Computed values

trigonal C₄SiTi₂V [P3m1]; r²SCAN+rVV10; mean density of states in a window of roughly ±0.2 eV centred on EF 0.407 states/eV per atom